Simulation summary

1. PbInPtCd (space group F-43m): PBE unit cell volume (Z = 4) 370.3 Å³, volume per atom 23.15 Å³
2. Au2In3Sn (space group R3m): PET-OMAD-S (machine-learned potential) unit cell volume (hexagonal axes, 18 atoms) 425.4 Å³
3. C<sub>4</sub>H<sub>8</sub>N<sub>2</sub>S<sub>2</sub> (space group C2/c): r2SCAN+rVV10+SOC unit cell volume 590.8 Å³, number of atoms in the cell 64, volume per atom 9.231 Å³
4. V<sub>2</sub>BaNaF<sub>11</sub> (space group I4/m): PBE+U unit cell volume 742.2 Å³, number of atoms in the cell 60
5. C15 Al<sub>2</sub>Sc (space group Fd-3m): PET-OMAD-S (machine-learned potential) unit cell volume (Z = 8) 426.3 Å³
6. RbCsGe<sub>2</sub>Br<sub>6</sub> (space group Pm): r2SCAN unit cell volume 375.4 Å³, number of atoms in the cell 10, volume per atom 37.54 Å³
7. Al<sub>3</sub>N<sub>2</sub>As (space group Imm2): PBE+D4 unit cell volume 159.3 Å³, number of atoms in the cell 12, volume per atom 13.27 Å³
8. Gd<sub>2</sub>CO (space group I4<sub>1</sub>/amd): r2SCAN unit cell volume 254.6 Å³, number of formula units Z 4, volume per atom 15.91 Å³
9. IrCdRbBr<sub>5</sub>Cl (space group P1): PBEsol unit cell volume (9 atoms) 297.5 Å³
10. Cd4SeSPo2 (space group I-4): HSE06 unit cell volume (16 atoms) 517.6 Å³, volume per atom 32.35 Å³
11. VTaN<sub>2</sub> (space group P-6m2): PET-MAD-S 1.6 (machine-learned potential) unit cell volume 39.03 Å³, number of atoms in the cell 4
12. BaAs<sub>2</sub> (space group C2/c): AM05 unit cell volume (12 atoms) 332.8 Å³
13. Ga3ScO6 (space group R-3): MACE-MPA-0+D3(BJ) (machine-learned potential) unit cell volume (hexagonal axes, 60 atoms) 617.6 Å³
14. Tl2Zn2CrSe4 (space group C2/m): r2SCAN+rVV10 unit cell volume 437.0 Å³, number of atoms in the cell 18
15. Th<sub>3</sub>Li<sub>2</sub>As<sub>2</sub>O<sub>4</sub> (space group I4/mmm): r2SCAN unit cell volume 370.0 Å³, number of atoms in the cell 22, volume per atom 16.82 Å³
16. SnHf<sub>2</sub>S<sub>2</sub>Se<sub>4</sub> (space group P3m1): PET-OMAD-S+D3(BJ) (machine-learned potential) unit cell volume (Z = 1) 199.9 Å³, volume per atom 22.21 Å³
17. CoRbSe<sub>2</sub> (space group I-4m2): PET-OMat-S (machine-learned potential) unit cell volume 205.4 Å³, number of atoms in the cell 8
18. MgInZn<sub>2</sub> (space group P-1): HISS unit cell volume 77.16 Å³, number of formula units Z 1
19. orthorhombic PdSe2 (space group Pbca): RPBE (remark: it relaxed far from the starting structure) unit cell volume (Z = 4) 436.3 Å³, volume per atom 36.36 Å³
20. GaIn<sub>3</sub>P<sub>2</sub>Sb<sub>2</sub> (space group Cm): OFR2 unit cell volume 450.7 Å³, number of formula units Z 2
21. K2Bi2SnS6 (space group P-31m): MACE-MPA-0 (machine-learned potential) unit cell volume 320.6 Å³, number of formula units Z 1
22. GaInSc<sub>2</sub>O<sub>6</sub> (space group Cm): PBE unit cell volume 243.5 Å³, number of formula units Z 2, volume per atom 12.18 Å³
23. Ga<sub>2</sub>B<sub>2</sub>N<sub>3</sub>As (space group Imm2): r2SCAN+rVV10 unit cell volume (16 atoms) 191.3 Å³, volume per atom 11.96 Å³
24. TiRuBi<sub>2</sub>O<sub>6</sub> (space group C2/m): PBEsol unit cell volume (Z = 2) 245.6 Å³
25. Tl2SiF6 (space group Fm-3m): r2SCAN+rVV10 unit cell volume 578.9 Å³, number of formula units Z 4, volume per atom 16.08 Å³
26. AlTa (space group P4/mmm): PBEsol unit cell volume (2 atoms) 32.78 Å³
27. Bi<sub>4</sub>S<sub>3</sub>Te<sub>3</sub> (space group Cm): PBE+D3(BJ) unit cell volume 582.6 Å³, number of atoms in the cell 20
28. KO3Br (space group R3m): r2SCAN unit cell volume (hexagonal axes, 15 atoms) 253.7 Å³
29. ZnCdSe<sub>2</sub> (space group R3m): PET-OMat-S (machine-learned potential) unit cell volume (hexagonal axes) 320.4 Å³, number of formula units Z 3
30. TaIrCu4 (space group F-43m): r2SCAN unit cell volume (24 atoms) 301.2 Å³
31. Ti<sub>2</sub>MgCaO<sub>6</sub> (space group R3): r2SCAN+U unit cell volume (hexagonal axes) 333.0 Å³, number of formula units Z 3
32. Sn<sub>2</sub>MgCl<sub>6</sub> (space group C2/m): rVV10 unit cell volume 483.8 Å³, number of formula units Z 2